Simulation summary

According to DFT-r2SCAN, orthorhombic Ag1 Bi1 Ca1 [#62] has a cell volume of 319.3 Å³ and a number of formula units Z of 4.

At the DFT-r2SCAN level, tetragonal Ag8 Cu1 Ga8 Gd1 Hg14 S32 [#81] shows a cell volume (Z = 1) of 1508 Å³ and a volume per atom of 23.56 Å³.

At the DFT-PBE level, face-centered cubic potassium shows a cell volume (4 atoms) of 293.4 Å³.

According to DFT-HSE06, monoclinic Cu2SiS3 has a cell volume (24 atoms) of 427.9 Å³.

At the MS0 level, tetragonal Ag1 F8 Sr2 Y1 [#139] shows a cell volume (Z = 2) of 370.5 Å³.

At the SevenNet-0 (machine-learned potential) level, tetragonal Au2 Co1 Ru1 [#119] (remark: doubtful: it relaxed to a cell whose proportions differ from the given one's by over 8%) shows a cell volume of 123.4 Å³ and a number of atoms in the cell of 8.

At the DFT-r2SCAN level, Nb2O3(CO3)2 [C2/m] shows a cell volume (26 atoms) of 355.9 Å³ and a volume per atom of 13.69 Å³.

According to r²SCAN+rVV10, orthorhombic Pt1 Ta5 [#65] has a cell volume of 207.0 Å³ and a number of atoms in the cell of 12.

According to r²SCAN+rVV10, rhombohedral At2 Pb1 [#166] has a cell volume (hexagonal axes) of 402.8 Å³ and a number of atoms in the cell of 9.

According to r²SCAN+U, rhombohedral F6 Ni1 Tc1 [#148] has a cell volume (hexagonal axes) of 303.8 Å³ and a number of formula units Z of 3.

At the DFT-r2SCAN level, tetragonal Au2 Cu1 In1 [#139] shows a cell volume of 135.8 Å³ and a number of formula units Z of 2.

According to Tersoff (force field), monoclinic ordered Si0.5Ge0.5 [#8] has a cell volume (24 atoms) of 510.5 Å³.

According to DFT-PBEsol, monoclinic Co1 Ni2 Si4 Zr1 [#6] has a cell volume (8 atoms) of 104.0 Å³ and a volume per atom of 13.00 Å³.

At the DFT-PBEsol level, trigonal Al1 As1 Ga2 N2 [#156] shows a cell volume of 84.83 Å³ and a number of atoms in the cell of 6.

According to MS2, perovskite potassium cobalt fluoride has a cell volume (5 atoms) of 67.10 Å³.

At the MACE-MPA-0 (machine-learned potential) level, tetragonal In2 Ta3 V3 [#107] shows a cell volume (16 atoms) of 277.6 Å³ and a volume per atom of 17.35 Å³.